DFT results

At the r2SCAN level, IrNbTi2 [P42/mmc] shows a formation energy per atom of -0.6 eV atom⁻¹.
According to MS2, stannite Cu2GeHgS4 has a formation energy per atom of -0.3 eV atom⁻¹.